At the r2SCAN+rVV10 level, Mg2Ga4O2S5Cl2 (P3m1, #156) shows a net magnetic moment of 0.00 μB/formula unit.

At the PBE+U level, K2FeP2O7 (P-421m, #113) shows a total magnetic moment per formula unit of 0.00 Bohr magnetons.

At the LDA+U level, MgCoTi2O6 (R3, #146) (remark: other calculations of this phase find no net moment) shows a total magnetic moment of 3.0 μB/formula unit.

At the r2SCAN level, Fe3Co8Ni2 (C2/m, #12) (remark: another spin order may be lower) shows a total spin moment per formula unit of 23.74 μB.

At the r2SCAN level, Ta4Si3O16 (I-43m) shows a total spin moment of 0.00 μB per formula unit.

According to r2SCAN, La8CoIr2 (C2/m, #12) has a total magnetic moment per formula unit of 0.00 μB.

According to r2SCAN, Bi2Mn2Se5 (R-3m, #166) has a net magnetic moment of 0.00 μB per formula unit.

According to r2SCAN, ScIr2 (I-42d, #122) has a net magnetic moment of 0.00 μB per formula unit.

According to r2SCAN, ZrIrGe (Pnma, #62) has a net magnetic moment of 0.00 μB/formula unit.

According to PBEsol, RuCoPtNi (P4mm, #99) (remark: doubtful; another spin order may be lower) has a total magnetic moment per formula unit of 1.10 Bohr magnetons.

According to r2SCAN, Y6C2N (C2/m, #12) has a net moment per formula unit of 1.0 μB.

According to r2SCAN, Hf3Ti2Ga3 (P63/mcm, #193) has a total spin moment per formula unit of 1.69 μB.

At the r2SCAN+rVV10 level, silver(I) bromide (P63/mmc, #194) shows a net moment per formula unit of 0.00 μB.

At the r2SCAN+rVV10 level, Ba2EuBiO6 (R-3, #148) (remark: the magnetic order is undecided) shows a net magnetic moment of 6.0 μB per formula unit.

At the PBEsol level, Pd3Co7 (C2/m) (remark: another spin order may be lower) shows a total spin moment of 13.28 μB per formula unit.

At the r2SCAN level, ScHf3 (P63/mmc, #194) shows a magnetic moment of 0.00 μB per formula unit.

At the r2SCAN level, PtTl3 (P6322, #182) shows a total magnetic moment of 0.00 μB/formula unit.

According to PBEsol+SOC, MnFe2Al3 (P4/mmm) has a magnetic moment of 3.15 μB/formula unit.

According to r2SCAN+rVV10, Ca2SnS4 (I-42m, #121) has a total spin moment per formula unit of 0.00 μB.

According to r2SCAN, Pt4Ga3Ge4 (P63/mmc, #194) has a net magnetic moment of 0.00 μB per formula unit.

At the r2SCAN+rVV10 level, CaPbGeO4 (Pnma, #62) shows a net magnetic moment of 0.00 μB/formula unit.

At the r2SCAN+rVV10 level, CaLa2Te4 (I-42d, #122) shows a magnetic moment of 0.00 μB per formula unit.

At the r2SCAN level, Sc3Hf5N8 (R-3m, #166) shows a total magnetic moment of 0.00 μB/formula unit.

According to r2SCAN+rVV10, K2Na(BF4)3 (P21, #4) has a magnetic moment of 0.00 μB/formula unit.